- V6O13 [C2/m]: r2SCAN+U unit cell volume (38 atoms) 434.7 Å³, volume per atom 11.44 Å³
- FeBi2F8 [C2/m]: DFT-PBEsol cell volume V 317.4 Å³, number of formula units Z 2, volume per atom 14.43 Å³
- baddeleyite-type HfO2: r2SCAN+rVV10 volume of the conventional unit cell (Z = 4) 137.0 Å³, volume per atom 11.42 Å³
- Ba2MgSeO6 [Fm-3m]: DFT-r2SCAN cell volume (40 atoms) 504.9 Å³
- Ca3NF3 [Pm-3m]: DFT-HSE06 unit cell volume (Z = 1) 110.3 Å³
- Sc5Ag4Si6 [Immm]: DFT-r2SCAN conventional cell volume (30 atoms) 527.7 Å³, volume per atom 17.59 Å³
- CsGe4(SeH)3Se7 [R3]: r2SCAN+rVV10 cell volume V (hexagonal axes) 1672 Å³, number of formula units Z 3
- HfSi2 [P6/mmm]: DFT-r2SCAN cell volume V (Z = 1) 48.46 Å³, volume per atom 16.15 Å³
- cubic Cs2KMnF6: AM05 unit cell volume (40 atoms) 754.4 Å³
- HfRh [Pm-3m]: DFT-r2SCAN unit cell volume 34.29 Å³, number of formula units Z 1, volume per atom 17.14 Å³
- Cd3SSeTe [P3m1]: PET-OMat-S (machine-learned potential) cell volume 146.2 Å³, number of formula units Z 1
- PtCoGeSi [Pmn21]: MACE-MPA-0 (machine-learned potential) unit cell volume 114.3 Å³, number of formula units Z 2